First-principles data

Within HSE06+SOC, holes in BaAl2Te4 (P4/nbm) is found to have a max. power factor/τ (T = 300 K) of 7.3 ×10¹⁰ W/(m K² s), a max. power factor/τ (T = 600 K) of 19 ×10¹⁰ W/(m K² s) and a max. power factor/τ (T = 900 K) of 27 ×10¹⁰ W/(m K² s).
Within HSE06, the tin-nitrogen pair (SnZn–NO) in wurtzite ZnO (P6_3mc) (remark: shallow levels aren't counted) is found to have an only thermodynamically stable charge state of 1 e.